DFT results

Formula & Symmetry & Case & Functional & Remark & Result \\
\hline
ZnMoF6 & No. 12 & - & r2SCAN+U & - & electron mass (along b) 4.9 m_e \\
MnFe4Ga & No. 164 & - & r2SCAN & - & density 7.86 g/cm³; energy above competing phases 42 meV/atom; cohesive energy 4.18 eV/atom; states at Fermi level 0.62 per eV per atom \\
Cs2MnP4O12 & No. 14 & - & r2SCAN+U & - & electrons per atom (filled shells, O 2p) 5.0; band centre from the valence band top (filled shells, O 2p) -3.89 eV \\
EuSi2O2N2 & No. 1 & - & r2SCAN & - & mean Bader basin volume (Eu) 19.3 Å³; mean Bader basin volume (Si) 3.0 Å³; mean Bader basin volume (O) 16.2 Å³; mean Bader basin volume (N) 16.2 Å³ \\
Mg4Ni5Sb4 & No. 160 & - & r2SCAN & - & colour CIELAB (L*) 62; colour CIELAB (a*) 5; colour CIELAB (b*) -15; colour CIELAB (C*) 16 \\
Ca2VPt4Ge3 & No. 115 & - & r2SCAN & - & energy of formation -0.81 eV/atom \\
Mg2NCl & R-3m & - & r2SCAN with spin–orbit coupling & - & valence spin splitting 0.00 meV; valence spin splitting coefficient α 0.00 eV Å; conduction spin splitting 0.00 meV; conduction spin splitting coefficient α 0.00 eV Å \\
Zr3TiO8 & I-42m & Nb on Zr's site, site 4d at 0 0.5 0.25 & r2SCAN with HSE06 band edges & further charges may be stable & unpaired electrons (charge +1) 0.00; unpaired electrons (charge 0) 1 \\